| Formula | Symmetry | Functional | Remark | Result |
|---|---|---|---|---|
| cubic Mg2ZnGa | No. 225 | PBEsol | - | total spin moment 0.00 μB/formula unit |
| rhombohedral Ba2SrGe2 | No. 148 | r2SCAN | - | magnetic moment 0.00 μB/formula unit |
| triclinic ZnFeTi2O6 | No. 1 | r2SCAN+U | the magnetic order is undecided | net moment 0.00 μB/formula unit |
| monoclinic SnGe4Te5 | No. 8 | r2SCAN+rVV10 | - | net moment m per formula unit 0.00 μB |
| tetragonal MnSnN2 | No. 122 | r2SCAN | not the ground state | total spin moment per formula unit 4.99 μB |
| hexagonal VIrSi | No. 189 | WC | another spin order may be lower | magnetic moment per formula unit 1.16 μB |
| orthorhombic Ba4P2O | No. 64 | r2SCAN+rVV10 | - | total magnetic moment 0.00 μB per formula unit |
| trigonal B2OS2 | No. 164 | rev-vdW-DF2 | - | magnetic moment 0.00 μB/formula unit |
| monoclinic GdBiO3 | No. 8 | r2SCAN | other calculations of this phase find no net moment | magnetic moment 7.0 μB/formula unit |
| monoclinic NaLaO2 | No. 12 | r2SCAN | - | magnetic moment 0.00 μB/formula unit |
| trirutile-type Li2MoF6 | P42/mnm | RPBE | - | total spin moment per formula unit 2.00 μB |
| CoAlGe | P4/nmm | PBEsol+SOC | - | magnetic moment per formula unit 0.44 μB |
| tetragonal NaTlTe | No. 129 | r2SCAN+rVV10 | - | net magnetic moment 0.00 μB per formula unit |
| monoclinic Fe32AsSe8S23 | No. 8 | r2SCAN | - | total magnetic moment 0.00 μB per formula unit |
| hexagonal MnNiGe | No. 194 | r2SCAN | other calculations of this phase find no net moment | magnetic moment per formula unit 3.67 μB |
| tetragonal Mn2FeIn3 | No. 123 | r2SCAN | another spin order may be lower | total magnetic moment 2.66 μB/formula unit |